Simulation summary

Ba1 Co3 H2 O10 V2 [R3̄m] by r²SCAN+U -> E above hull 0.0 meV/atom, crystal density 4.51 g/cc
Na2 Ni2 S4 Zr1 [P1̄] by r2SCAN meta-GGA -> E above hull 69 meV/atom, energy of cohesion 4.41 eV per atom, crystal density 3.92 g/cc
K2 O3 Th1 [C2/m] by r2SCAN meta-GGA -> E above hull 0.0 meV/atom, energy of cohesion 5.51 eV per atom, crystal density 5.33 g/cc, heat of formation with spin-orbit effects included -2.813 eV per atom; vs measured: K2 O3 Th1 (monoclinic, Li2TiO3 type, C2/c): density = 5.4 g/cm³ (experimental density)
Rb2HgCdBr6 [C2/m] by r²SCAN+rVV10 -> E above hull 36 meV/atom, energy of cohesion 2.54 eV per atom, crystal density 4.92 g/cc, heat of formation with spin-orbit effects included -1.268 eV per atom